Computed values

r²SCAN with HSE06 band edges gives a H interstitial defect in β-strontium cyanamide (#166) (in the growth that favours it most) a formation energy for E_F in the middle of the band gap of 1.80 eV.
r²SCAN+U gives Fe5O(PO4)3 (P-1) a V/N of 12.0 Å3/atom.
DFT-HSE06 gives Ba3Mn2O5 (barium manganese oxide) (#71) a largest local magnetic moment (spin contribution) of 3.594 μ_B.
DFT-HSE06 predicts that a Te-on-Hg antisite defect in ordered Mg0.75Hg0.25Te (#215) (remark: further charges may be stable) has a (2+/1+) thermodynamic transition level above the valence band edge of 0.43 eV, a (2+/1+) thermodynamic transition level below the conduction band edge of 1.56 eV, a (1+/0) thermodynamic transition level above the valence band edge of 0.66 eV, a (1+/0) thermodynamic transition level below the conduction band edge of 1.32 eV, a (0/2−) thermodynamic transition level above the valence band edge of 1.76 eV and a (0/2−) thermodynamic transition level below the conduction band edge of 0.23 eV.
DFT-r2SCAN gives the La-Cu-In compound La4CuIn (#15) a V/N of 30.8 Å3/atom.
r²SCAN+rVV10 gives iron telluride (#67) an a-axis electron effective mass of 1.1 m₀, a m_e* along b of 1.3 m₀ and an electron effective mass along c of 1.9 m₀.
DFT-r2SCAN predicts that the (111) surface of La-Ni-Cd compound La4NiCd (#216) (another cut, no spin) has a surface energy per unit area of 0.93 J m⁻².
DFT (LDA) gives CaYCdAg (F-43m) a ΔE_f of -0.35 eV/atom.
DFT-r2SCAN gives CaMg3Au4 (P4/mmm) an intraband plasma frequency of 7.03 eV, an rms band velocity at the Fermi level of 10.8 ×10⁵ m/s, a ρλ of 11.2 ×10⁻¹⁶ Ω m², a lowest plasma frequency ω_p of 6.90 eV, a ħω_p (max) of 7.10 eV and a resistivity–mean free path product along the best axis of 11.1 ×10⁻¹⁶ Ω m².
DFT-HSE06 predicts that Mg2MnWO6 (R3) has a magnitude of the largest Mn magnetic moment within atomic spheres of 4.11 μ_B.
DFT-r2SCAN predicts that Y2Cu2Se (yttrium copper selenide) (#166) has a visible transmittance T_vis at a film thickness of 10 nm of 69 %, a hyperbolic bandwidth of 0.00 eV and a mean imaginary part of the interband dielectric function from 800 to 2500 nm of 29.
DFT-r2SCAN predicts that Mn6Fe6GeSi3 (#166) has a largest spin magnetic moment in an atom-centered sphere of 2.94 μ_B.
DFT-r2SCAN predicts that CaCu5-type YCu5 (P6/mmm) has a plasma energy ħω_p of 6.1 eV, an RMS Fermi speed of 0.71 ×10⁶ m/s, an electronic density of states N(E_F) for both spin directions of 0.41 per eV per atom, an electron-phonon coupling strength of 0.25, a transport electron-phonon coupling constant of 0.27 and a phonon energy at which the cumulative transport electron-phonon coupling reaches half its total of 13 meV.
r²SCAN+rVV10 predicts that P4/nmm ZrSiS(001) on P42/nmc Nb4O5(100) has a work of separation (WoS) of 1.66 J m⁻², a shortest interatomic distance across the interface of 2.30 Å and a contact potential difference (CPD) of 0.58 eV.
r²SCAN+rVV10 with HSE06 band edges gives Pnma PdGe(101) on P-4m2 HgCdTe2(100) [zincblende (110)] (remark: this method failed a lab check: a barrier's change between two metals on one substrate) an n-SBH of -0.26 eV and a p-SBH of 0.70 eV.
DFT-r2SCAN gives NiRh6Pt5 (Immm) a local magnetic moment on Ni of 1.14 μ_B.
DFT-r2SCAN gives Ba3Bi2RuO9 (barium bismuth ruthenium oxide) (#2) (remark: without LO-TO splitting) a highest Γ-point phonon frequency of 658 1/cm.
r²SCAN+rVV10 predicts that Sr6Te3Se2S (#12) has an energy above the convex hull of 27 meV/atom, an E_coh per atom of 4.51 eV/atom, a ρ of 4.61 g/cc and an E_form (SOC) of -2.199 eV/atom.
HSE06 + SOC gives CuSnIrS4 (copper tin iridium sulfide) (#74) a 900 K thermoelectric power (TEP) without doping of -456 μV/K.
DFT-r2SCAN gives Sc2TaPt9 (P4/mmm) a N(E_F) including spin-orbit coupling of 0.33 per eV per atom and an atomisation energy per atom including spin-orbit effects of 6.15 eV/atom.
r²SCAN + SOC gives Ba2ZnSbN (P21/m) (remark: The undoped crystal's own electrons and holes change the coefficient by 10 μV/K or more up to 10¹⁸ per cm³ at 600 K and up to 10¹⁹ at 900 K, and the second set's often at heavier doping and lower temperature too. Those values hang on the gap, and on giving electrons and holes the same relaxation time. r2SCAN usually makes a gap too narrow. HSE06 gives these bands a gap of 0.96 eV) a 300 K thermoelectric power (TEP) without doping of 552 μV/K, a 600 K thermoelectric power (TEP) without doping of 279 μV/K and a 900 K thermoelectric power (TEP) without doping of 194 μV/K.
r²SCAN with HSE06 band edges predicts that interstitial Cr in alpha-Si3N4 (P31c) (remark: further charges may be stable) has a no. of unpaired e⁻ (charge +3) of 3, a no. of unpaired e⁻ (charge +2) of 4, a no. of unpaired e⁻ (charge +1) of 5 and a no. of unpaired e⁻ (charge -3) of 3.
r²SCAN+U+rVV10 predicts that FeSbO2Cl (P1) has an E(VB) − E(VB−1) in the spin channel of the valence-band maximum of 0.21 eV.
r²SCAN shifted to the HSE06 gap predicts that Rb2TlAlO4 (rubidium thallium aluminum oxide) (#82) has a refractive index n (λ → ∞) of 1.81, a high-frequency dielectric constant of 3.29, a 589 nm refractive index of 1.87, a long-wavelength birefringence of 0.056, a birefringence value (Δn) at λ = 589 nm of 0.058 and an Abbe number of 17.